Calculated properties

| Crystal | Space group | Case | Theory | Remark | CBM effective mass [mₑ] |
|---|---|---|---|---|---|
| CaCdF4 | I41/amd | - | AK13 | - | 0.80 |
| Sc2Ge2O7 | C2/m | at 9 GPa | GLLB-SC | - | 0.57 |
| Mg2Al2Se3Te2 | P-3m1 | isolated sheet, 1 layer thick | r2SCAN+D4 | - | 0.27 |
| Cu2InAlSe2S2 | P1 | - | r2SCAN+D3(BJ)-ATM | - | 0.15 |
| AlNS2Cl6 | P21/m | - | r2SCAN+rVV10 | - | 6.10 |
| MgCdGe2P4 | I-4 | - | DFT-PBEsol | doubtful | 0.17 |
| Mo3S4Se2 | Cm | (001)-plane biaxial strain: -1.5% | r2SCAN+D3(BJ) | doubtful | 0.63 |
| Cs2K4Cu2O5 | C2/m | - | DFT (r2SCAN) | - | 15.00 |